Simulation summary

HSE06 hybrid DFT gives a Te atom occupying an As lattice site adjacent to a vacant Ga site (TeAs–VGa) in CuAu-I ordered InGaAs2 (P-4m2) (compositionally ordered alloy) (remark: shallow levels aren't counted) a max. stable charge state of -1 e and a lowest stable charge state of -2 e.
HSE06 hybrid DFT gives an Al atom occupying a Ge lattice site adjacent to a N atom occupying an O lattice site (AlGe–NO) in alpha-quartz GeO2 (P3_121) (remark: Al_Ge–N_O(+2) has rearranged away from the named sites; the host may rearrange around Al_Ge–N_O(+2); shallow levels aren't counted) a max. stable charge state of 2 e.
HSE06 hybrid DFT gives an O-on-N antisite adjacent to an O-on-N antisite (ON–ON) in Si2N2O (Cmc2_1) (remark: shallow levels aren't counted) a max. stable charge state of 2 e and a lowest stable charge state of -2 e.
HSE06 hybrid DFT predicts that a Cd atom occupying a Ga lattice site adjacent to a Fe atom occupying a Ga lattice site (CdGa–FeGa) in wurtzite GaN (P6_3mc) (remark: shallow levels aren't counted) has a max. stable charge state of 1 e and a lowest stable charge state of -1 e.
HSE06 hybrid DFT gives a Ti atom occupying a Hf lattice site adjacent to an Y atom occupying a Zr lattice site (TiHf–YZr) in hafnium zirconium oxide HfZrO4 (Pc) (compositionally ordered alloy) (remark: the host may rearrange around Ti_Hf–Y_Zr(+1); shallow levels aren't counted) a max. stable charge state of 1 e.
HSE06 hybrid DFT gives a substitutional Au atom adjacent to a substitutional Bi atom (AuSi–BiSi) in diamond cubic Si (Fd-3m) (remark: shallow levels aren't counted) a max. stable charge state of 1 e and a lowest stable charge state of -1 e.
HSE06 hybrid DFT predicts that a S atom occupying an O lattice site adjacent to a Ta atom occupying a Hf lattice site (SO–TaHf) in monoclinic HfO2 (P2_1/c) (remark: the host may rearrange around S_O–Ta_Hf(+7); S_O–Ta_Hf(+7) may not be converged; a level of S_O–Ta_Hf may be missing; shallow levels aren't counted) has a max. stable charge state of 7 e.